Formula	Space group	Case	Functional	RPA adsorption energy of N [eV]
C2NdPa	R-3m	(10-14) face, sites: 1	RPA, on RPBE's structures	-0.94